DFT results

With DFT (r2SCAN), we obtain for GeIr2O6 (P2/c) (remark: the magnetic order is undecided) a total magnetic moment per formula unit of 0.14 μB.
Calculations on CoNi3Se4 (P-43m) with WC yield a total magnetic moment per formula unit of 1.42 μB.
With DFT (r2SCAN), we obtain for HgZn3 (Cmcm) a total magnetic moment per formula unit of 0.00 μB.
Calculations on Co2MnPt8 (C2/m) with DFT (r2SCAN) yield a total magnetic moment per formula unit of 10.66 μB.
Calculations on Hf2PdAu3 (P4mm) with DFT (r2SCAN) yield a total magnetic moment per formula unit of 0.00 μB.
With DFT (r2SCAN), we obtain for B2CaHfO6 (R-3) a total magnetic moment per formula unit of 0.00 μB.
Calculations on CoPdPt2 (R3m) with DFT (r2SCAN) yield a total magnetic moment per formula unit of 3.21 μB.
Calculations on Co4FeNi3 (P-4m2) with DFT (PBE) (remark: another spin order may be lower) yield a total magnetic moment per formula unit of 11.11 μB.
Calculations on TiCoGe (P-62m) with PBEsol+SOC (remark: doubtful: the result may owe much to the strain of another method's geometry) yield a total magnetic moment per formula unit of 0.35 μB.
With hybrid DFT (HSE06), we obtain for CuInSiTe4 (I-4) a total magnetic moment per formula unit of 0.00 μB.
Calculations on Au4In3Sn5 (P-43m) with DFT (r2SCAN) yield a total magnetic moment per formula unit of 0.00 μB.
Calculations on Fe7C3 (Pnma) with RPBE yield a total magnetic moment per formula unit of 12.55 μB.
Calculations on FeIr5 (Cmmm) with DFT (r2SCAN) yield a total magnetic moment per formula unit of 0.00 μB.
Calculations on As2Ba2PPt4 (I-4m2) with DFT (r2SCAN) yield a total magnetic moment per formula unit of 0.00 μB.
Calculations on O6VW2 (P42/mnm) with HISS (remark: other calculations of this phase find no net moment) yield a total magnetic moment per formula unit of 3.00 μB.
With DFT (r2SCAN), we obtain for PbMg2Zn7SnTeO16 (C2221) a total magnetic moment per formula unit of 0.00 μB.
Calculations on Ni4TaZn (F-43m) with DFT (r2SCAN) yield a total magnetic moment per formula unit of 0.00 μB.
With hybrid DFT (HSE06), we obtain for AgBC4N4 (P-43m) a total magnetic moment per formula unit of 0.00 μB.
With r2SCANh, we obtain for D03 Fe3Ga a total magnetic moment per formula unit of 8.53 μB.
With r2SCAN+rVV10, we obtain for Cl3F10K3Sn5 (Cmcm) a total magnetic moment per formula unit of 0.00 μB.
Calculations on corundum-type Mg4O9Ta2 with DFT (r2SCAN) yield a total magnetic moment per formula unit of 0.00 μB.
Calculations on Mg4STe3 (P3m1) with r2SCAN+rVV10 yield a total magnetic moment per formula unit of 0.00 μB.
Calculations on BaAl2S4 (P3121) with DFT (r2SCAN) yield a total magnetic moment per formula unit of 0.00 μB.
Calculations on NbO6Ti2 (P42/mnm) with PBE0 yield a total magnetic moment per formula unit of 0.00 μB.
With PBE0, we obtain for Cs2PtF6 (Fm-3m) a total magnetic moment per formula unit of 0.00 μB.
With DFT (r2SCAN), we obtain for AlLaPt (Pbcm) a total magnetic moment per formula unit of 0.00 μB.
With HSEsol, we obtain for Al3EuF24In11Mg (Cmmm) (remark: the magnetic order is undecided) a total magnetic moment per formula unit of 7.00 μB.
Calculations on Ac2Pd2PtRa (Cmcm) with r2SCAN+rVV10 yield a total magnetic moment per formula unit of 0.00 μB.
Calculations on 1T-niobium disulfide (P-3m1) with DFT (PBE) yield a total magnetic moment per formula unit of 0.00 μB.
With hybrid DFT (HSE06), we obtain for Sr2IrCuO6 (I4/m) (remark: not the ground state) a total magnetic moment per formula unit of 4.0 μB.
Calculations on manganese(III) arsenate (MnAsO4) (P21/c) with DFT (r2SCAN) yield a total magnetic moment per formula unit of 0.00 μB.
Calculations on CdCe2N2Se2 (P42/nmc) with hybrid DFT (HSE06) yield a total magnetic moment per formula unit of 0.00 μB.